We ran r²SCAN+rVV10 on GdTe6U (No. 38) and found that its unit cell volume (16 atoms) is 488.0 Å³. When As2Se6Te (No. 12) is calculated with r²SCAN+rVV10, the unit cell volume (Z = 2) is 437.2 Å³ and the volume per atom is 24.29 Å³.